First-principles data

1. cubic double perovskite Ba2CaMoO6: PBE+U unit cell volume (Z = 4) 610.8 Å³
2. TiFePb2O6 (Fm-3m): PBEsol (remark: doubtful) volume of the unit cell (Z = 4) 454.3 Å³
3. LaCuZn12 (Fm-3c): r2SCAN volume of the conventional unit cell (Z = 8) 1719 Å³
4. InGaF4 (P2_1/c): r2SCAN unit cell volume 348.7 Å³, number of formula units Z 4
5. Hf4Fe3Cu (P4/mmm): r2SCAN unit-cell volume 127.0 Å³, number of atoms in the cell 8
6. Ca3Br5Cl (Cmmm): r2SCAN+rVV10 unit cell volume (Z = 4) 1156 Å³, volume per atom 32.11 Å³
7. GaV3O9 (C2/c): r2SCAN+U unit-cell volume 780.0 Å³, number of formula units Z 4, volume per atom 15.00 Å³
8. La3RhPd2Ga3 (P-62m): PET-OMAD-S (machine-learned potential) cell volume (Z = 1) 186.0 Å³, volume per atom 20.67 Å³
9. InGaSSe2 (R3m): PET-OMat-S+D3(BJ) (machine-learned potential) unit cell volume (hexagonal axes) 365.2 Å³, number of formula units Z 3, volume per atom 24.35 Å³
10. Y8Zn2In (C2/m): r2SCAN unit cell volume (22 atoms) 614.6 Å³
11. germanium difluoride (Pnma): PBE (remark: doubtful) cell volume 211.7 Å³, number of atoms in the cell 12, volume per atom 17.64 Å³
12. CsCl-type cobalt monosilicide (Pm-3m): LDA cell volume (2 atoms) 20.45 Å³